According to r2SCAN, YPS (space group No. 62) (calculated at 300 K) has a size of cubic forces relative to harmonic forces in per cent for classical thermal motion of 17, a Γ<sub>4ph</sub> as a percentage of Γ<sub>total</sub> for heat-carrying phonons of 5 and a percent of lattice heat conduction due to interband phonon tunneling of 3.